gamma-MoC, external pressure of 2.5 GPa
functional: GGA-PBEsol
lowest optical phonon at the zone centre (negative if imaginary): 554.9 cm⁻¹
mean linear thermal expansion coefficient at 300 K: 3.604 10⁻⁶/K
thermal expansion coefficient across the c axis at 300 K: 3.752 10⁻⁶/K
thermal expansion coefficient along the c axis at 300 K: 3.309 10⁻⁶/K
mean Grüneisen parameter at 300 K: 1.457
heat capacity at constant pressure at 300 K: 34.58 J/(mol K)
observed: MoC (hexagonal) at ambient pressure: linear thermal expansion coefficient 5.76 10⁻⁶/K; MoC (phase not stated) at ambient pressure: heat capacity 30.9 J/(mol K) (298.15 K)

Heusler ScNi₂Sn
functional: GGA-PBEsol
lowest optical phonon at the zone centre (negative if imaginary): 105.7 cm⁻¹
mean linear thermal expansion coefficient at 300 K: 13.94 10⁻⁶/K
mean Grüneisen parameter at 300 K: 2.215
heat capacity at constant pressure at 300 K: 99.04 J/(mol K)
entropy at 298.15 K: 141.08 J/(mol K)

ordered Ga₀.₂₅Al₀.₇₅Sb (P-4m2, No. 115)
functional: PET-OMAD-S (machine-learned potential)
lowest optical phonon at the zone centre (negative if imaginary): 53.56 cm⁻¹
mean linear thermal expansion coefficient at 300 K: 3.518 10⁻⁶/K
mean Grüneisen parameter at 300 K: 0.383
heat capacity at constant pressure at 300 K: 46.10 J/(mol K)
entropy at 298.15 K: 68.80 J/(mol K)

matlockite-type BaFBr
functional: PET-OMAD-S (machine-learned potential)
lowest optical phonon at the zone centre (negative if imaginary): 70.80 cm⁻¹
mean linear thermal expansion coefficient at 300 K: 25.18 10⁻⁶/K
mean Grüneisen parameter at 300 K: 1.856
heat capacity at constant pressure at 300 K: 74.88 J/(mol K)
entropy at 298.15 K: 121.38 J/(mol K)